Simulation summary

Within r2SCAN, In23 Mg1 S48 Sc7 Tc1 (R3) is found to have a cell volume V (hexagonal axes) of 5254 Å³ and a number of atoms in the cell of 240.

Within PBEsol, C2 Sr1 Ti2 (I4/mmm) is found to have a unit cell volume of 162.9 Å³, a number of atoms in the cell of 10 and a volume per atom of 16.29 Å³.